r2SCAN+rVV10 and r2SCAN gives HgZnTe2 [Pmc21] a highest longitudinal piezoelectric constant e of 0.10 C/m², a max. longitudinal piezo coefficient d of 2.3 pC/N, a largest shear piezoelectric strain coefficient of 4.6 pC/N, an absolute value of the hydrostatic piezoelectric charge coefficient of 1.4 pC/N, an effective g33 along the optimum direction of 17.1 mV m/N and a highest thickness coupling coefficient k_t² of 0.1 %.
r2SCAN+rVV10 and r2SCAN predicts that Cd2Zn2TeSe3 [C2] has a highest longitudinal piezoelectric constant e of 0.15 C/m², a max. longitudinal piezo coefficient d of 2.6 pC/N, a largest shear piezoelectric strain coefficient of 4.4 pC/N, an absolute value of the hydrostatic piezoelectric charge coefficient of 0.3 pC/N, an effective g33 along the optimum direction of 29.1 mV m/N and a highest thickness coupling coefficient k_t² of 0.3 %.
r2SCAN predicts that NaBaIrH6 [F-43m] has a highest longitudinal piezoelectric constant e of 0.57 C/m², a max. longitudinal piezo coefficient d of 22.5 pC/N, a largest shear piezoelectric strain coefficient of 39.0 pC/N, an absolute value of the hydrostatic piezoelectric charge coefficient of 0.0 pC/N, an effective g33 along the optimum direction of 222 mV m/N and a highest thickness coupling coefficient k_t² of 7.0 %.
r2SCAN+rVV10 and r2SCAN predicts that Sb2TeSe2 [R3m] has a highest longitudinal piezoelectric constant e of 1.35 C/m², a max. longitudinal piezo coefficient d of 36.6 pC/N, a largest shear piezoelectric strain coefficient of 70.5 pC/N, an absolute value of the hydrostatic piezoelectric charge coefficient of 13.9 pC/N, an effective g33 along the optimum direction of 90.8 mV m/N and a highest thickness coupling coefficient k_t² of 4.6 %.
r2SCAN+rVV10 and r2SCAN gives ZnSnSbP [Cc] a highest longitudinal piezoelectric constant e of 0.16 C/m², a max. longitudinal piezo coefficient d of 1.5 pC/N, a largest shear piezoelectric strain coefficient of 2.0 pC/N, an absolute value of the hydrostatic piezoelectric charge coefficient of 1.0 pC/N, an effective g33 along the optimum direction of 9.8 mV m/N and a highest thickness coupling coefficient k_t² of 0.1 %.
r2SCAN+rVV10 and r2SCAN gives Cu6TaVTe8 [P-4m2] a highest longitudinal piezoelectric constant e of 0.13 C/m², a max. longitudinal piezo coefficient d of 2.7 pC/N, a largest shear piezoelectric strain coefficient of 4.7 pC/N, an absolute value of the hydrostatic piezoelectric charge coefficient of 0.0 pC/N, an effective g33 along the optimum direction of 29.4 mV m/N and a highest thickness coupling coefficient k_t² of 0.3 %.
PBEsol+U gives EuIr4In2Ge4 [I-42m] a highest longitudinal piezoelectric constant e of 0.26 C/m², a max. longitudinal piezo coefficient d of 1.3 pC/N, a largest shear piezoelectric strain coefficient of 3.5 pC/N, an absolute value of the hydrostatic piezoelectric charge coefficient of 0.0 pC/N, an effective g33 along the optimum direction of 3.9 mV m/N and a highest thickness coupling coefficient k_t² of 0.1 %.
r2SCAN predicts that SbB2O4F [P32] has a highest longitudinal piezoelectric constant e of 1.22 C/m², a max. longitudinal piezo coefficient d of 9.6 pC/N, a largest shear piezoelectric strain coefficient of 17.1 pC/N, an absolute value of the hydrostatic piezoelectric charge coefficient of 7.7 pC/N, an effective g33 along the optimum direction of 66.2 mV m/N and a highest thickness coupling coefficient k_t² of 6.6 %.
r2SCAN gives CaY4S7 [Cm] a highest longitudinal piezoelectric constant e of 1.62 C/m², an effective g33 along the optimum direction of 84.7 mV m/N and a maximum effective transverse piezoelectric stress constant of a clamped thin film of 1.89 C/m².
r2SCAN+rVV10 and r2SCAN predicts that Ag2Al2TeSe3 [C2] has a highest longitudinal piezoelectric constant e of 0.27 C/m², a max. longitudinal piezo coefficient d of 6.0 pC/N, a largest shear piezoelectric strain coefficient of 13.9 pC/N, an absolute value of the hydrostatic piezoelectric charge coefficient of 1.0 pC/N, an effective g33 along the optimum direction of 76.7 mV m/N and a highest thickness coupling coefficient k_t² of 1.0 %.
r2SCAN and HSE06 predicts that AgTiMoO6 [P1] has a highest longitudinal piezoelectric constant e of 0.77 C/m², a max. longitudinal piezo coefficient d of 5.6 pC/N, a largest shear piezoelectric strain coefficient of 14.8 pC/N, an absolute value of the hydrostatic piezoelectric charge coefficient of 3.4 pC/N, an effective g33 along the optimum direction of 30.2 mV m/N and a highest thickness coupling coefficient k_t² of 1.6 %.